| crystal | space group | system | functional | result |
|---|---|---|---|---|
| ZrCrP (100) surface | Pnma, orthorhombic | Zr-terminated, with Cr beneath | r²SCAN | outer atoms move out from slab middle (Zr) -0.23 Å |
| In₇GeIrO₈ (110) surface | F-43m, cubic | terminated by half a plane of In₄O₂, with O beneath | r²SCAN | outer atoms move out from slab middle (O) -0.07 Å; outer atoms move out from slab middle (In) -0.27 Å |
| Fe₇SnN₂ (101) surface | P4/mmm, tetragonal | terminated by half a plane of FeSn, with Fe₂N beneath | r²SCAN | outer atoms move out from slab middle (Fe) -0.35 Å; outer atoms move out from slab middle (Sn) 0.11 Å |
| platinum monoboride (001) surface | I4/mmm, tetragonal | B-terminated, with 2 Pt beneath | r²SCAN | outer atoms move out from slab middle (B) -0.13 Å |
| Ba₉In₄ (001) surface | I4/m, tetragonal | Ba₉In₄-terminated, with Ba₉In₄ beneath | r²SCAN | outer atoms move out from slab middle (In) -0.20 Å |
| Ba2GeS4 | Pnma | (001) surface, ending in Ba over 2 S | r²SCAN+rVV10 | outer atoms move out from slab middle (Ba) -0.20 Å |
| SrZnCr(PO₄)₂ (001) surface | P-1, triclinic | Sr-terminated, with O beneath | r²SCAN+U | outer atoms move out from slab middle (Sr) -0.31 Å |
| Ti3P-type La₃Ge (100) surface | - | La-terminated, with Ge beneath | r²SCAN | outer atoms move out from slab middle (La) -0.13 Å |
| Ag2CrTe4 | Imma | (101) surface, ending in half a plane of Cr over Ag | r²SCAN+rVV10 | outer atoms move out from slab middle (Cr) -2.17 Å |
| NH4NaSO4·2H2O | P212121 | (101) surface, ending in H (out of H5NaO2) over H (out of HO), N, H, H2O, O (out of HO), H4NaO2 (out of H5NaO2) and O | r²SCAN+rVV10 | outer atoms move out from slab middle (H) -0.11 Å |
| Y₂Mg (001) surface | Cmcm, orthorhombic | Y₂Mg-terminated, with Y₂Mg beneath | r²SCAN | outer atoms move out from slab middle (Mg) 0.04 Å |
| MgZn₇Se₈ (100) surface | F-43m, cubic | terminated by half a plane of Zn, with 4 Se beneath | r²SCAN | outer atoms move out from slab middle (Zn) -1.21 Å |
| bismuth sulfate (001) surface | C2/c, monoclinic | Bi-terminated, with O beneath | r²SCAN | outer atoms move out from slab middle (Bi) -0.35 Å |
| Mg2Rh | I4/mmm | (103) surface, ending in Mg over Rh | r²SCAN | outer atoms move out from slab middle (Mg) 0.33 Å |
| gallium dibromide (001) surface | Pnna, orthorhombic | terminated by 2 Br, with GaBr₂ beneath | r²SCAN+rVV10 | outer atoms move out from slab middle (Br) -0.02 Å |
| Ho₃CuSiS₇ (11-20) surface | P6₃, hexagonal | terminated by Ho (out of HoS), with Ho, S (out of HoS) and S beneath | r²SCAN | outer atoms move out from slab middle (Ho) -0.62 Å |
| CaGe | Cmcm | (110) surface, ending in Ca over Ge | r²SCAN | outer atoms move out from slab middle (Ca) -0.18 Å |
| Ca₂Pd₂Si (010) surface | Fdd2, orthorhombic | terminated by half a plane of Si, with Ca beneath | r²SCAN | outer atoms move out from slab middle (Si) -0.28 Å |
| 2H-gallium arsenide (11-20) surface | - | GaAs-terminated, with GaAs beneath | r²SCAN | outer atoms move out from slab middle (Ga) -0.46 Å; outer atoms move out from slab middle (As) 0.20 Å |
| anti-Ruddlesden–Popper Ba₄As₂O (001) surface | - | Ba-terminated, with As beneath | r²SCAN+rVV10 | outer atoms move out from slab middle (Ba) 0.02 Å |
| Ca₃Mg₃In₂Ga (10-10) surface | P-62m, hexagonal | Ca-terminated, with In beneath | r²SCAN | outer atoms move out from slab middle (Ca) -0.09 Å |
| Ba₅P₄ (010) surface | Pnma, orthorhombic | P-terminated, with 2 Ba beneath | r²SCAN+rVV10 | outer atoms move out from slab middle (P) -0.20 Å |